According to PET-OMat-S (machine-learned potential), monoclinic CoMnS₃ in P2₁/m has a unit cell volume of 155.4 Å³ and a number of formula units Z of 2.

According to PET-OMat-S (machine-learned potential), monoclinic Sr₂Pt₆Si in C2/m has a unit cell volume of 342.5 Å³ and a number of atoms in the cell of 18.

According to DFT-PBEsol, rhombohedral ordered Zr₀.₅Ti₀.₅Sb in R3̄m has a unit cell volume (hexagonal axes) of 270.5 Å³ and a number of atoms in the cell of 12.

According to optB86b-vdW, Mg2Ga2Te5 in P-3m1 has a unit cell volume of 270.4 Å³ and a number of atoms in the cell of 9.

At the DFT-PBEsol level, trigonal ordered Ga₀.₅Al₀.₅As in P3m1 shows a unit cell volume (4 atoms) of 91.28 Å³ and a volume per atom of 22.82 Å³.

According to PET-OMat-S (machine-learned potential), orthorhombic AgNiCu₂ in Pmm2 has a unit cell volume (Z = 1) of 51.95 Å³.

At the DFT-r2SCAN level, ThZn2 in P6/mmm shows a unit cell volume of 64.27 Å³, a number of formula units Z of 1 and a volume per atom of 21.42 Å³.

At the DFT (LDA) level, cubic Ba₂SrIrO₆ in Fm3̄m (remark: not the ground state; doubtful) shows a unit cell volume of 596.2 Å³ and a number of formula units Z of 4.

According to DFT-HSE06, trigonal Be₂HgZnTe₄ in P3m1 has a unit cell volume of 216.2 Å³ and a number of atoms in the cell of 8.

At the SevenNet-0 (machine-learned potential) level, orthorhombic In₆AlPSb₆ in Imm2 shows a unit cell volume (Z = 2) of 948.1 Å³ and a volume per atom of 33.86 Å³.

According to MS1, tetragonal Rb₃AuCl₂ in I4/mmm has a unit cell volume of 478.4 Å³ and a number of atoms in the cell of 12.

According to DFT-HSE06, cubic Cs₂NaLaH₆ in Fm3̄m has a unit cell volume (40 atoms) of 874.0 Å³.